cubic ScMgIrPt [F-43m] | r²SCAN | absorption of a small sphere in water (400 to 700 nm): 28 μm²/μm³ | absorption of a small sphere in water (700 to 1350 nm): 3.3 μm²/μm³
Nd(IO3)3 [P21/c], interstitial O, in equilibrium with the phases into which the crystal would decompose | r2SCAN with HSE06 band edges | formation energy with Fermi level at valence band top (charge +2): -1.12 eV | formation energy with Fermi level at valence band top (charge +1): 0.17 eV | formation energy with Fermi level at valence band top (charge 0): 1.60 eV | formation energy with Fermi level at valence band top (charge -1): 4.30 eV | formation energy with Fermi level at valence band top (charge -2): 6.41 eV
monoclinic CsTl₂OsCl₈ [P2/m] | r2SCAN+rVV10 | energy above hull: 97 meV/atom | cohesive energy: 3.18 eV/atom | density: 4.71 g/cm³ | formation energy with spin-orbit coupling: -1.110 eV/atom
rhombohedral AuScS₂ [R3m] | r²SCAN | nearest neighbours (Au–S): 2.33 Å | nearest neighbours (Sc–S): 2.55 Å
cubic ZnS(110)/tetragonal CuGaSe₂(110) | r2SCAN+rVV10 with HSE06 band edges | valence offset (film less substrate): -1.26 eV
monoclinic AgPtTe₄ [P2/m] | r²SCAN | magnetic moment: 0.00 μB per atom
Na2InCrF8 [Cmmm] | r2SCAN+U | field gradient Vzz (Na): 0.72 ×10²¹ V/m² | field gradient's asymmetry (Na): 0.51 | quadrupole coupling size (Na): 1.80 MHz | highest NQR line (Na): 0.939 MHz | field gradient Vzz (In): 15.9 ×10²¹ V/m² | field gradient's asymmetry (In): 0.89
triclinic MnBi₂S₄ [P-1], manganese-site antimony (SbMn) (site 2 of 2), 1 of 4 replaced | Hartree-Fock (remark: not the ground state; doubtful: the moment doesn't fit the electron count, so bands are partly filled on this k-mesh) | net spin moment of the cell: 15 μB | largest spin moment on one atom: 4.725 μB
triclinic Ga₁₄Se₇Bi₂Te₁₂ [P1], pair arrangement: intermediate | PBEsol | interaction energy of the pair (negative for attraction): -0.011 eV
Ca4HoO(BO3)3 [Cm], at 300 K | r²SCAN | median speed (heat carriers): 2.7 km/s
tetragonal Ca₃Cu₄Ga₄ [I-42m], gallium-site aluminum (AlGa), 1 of 12 replaced | HSE06 | density of states within about 0.4 eV of the Fermi level: 0.382 states/eV per atom
cubic ordered Ga₀.₂₅Al₀.₇₅As [P-43m] | r²SCAN | Frohlich coupling (hole): 0.27 | Frohlich coupling (electron): 0.14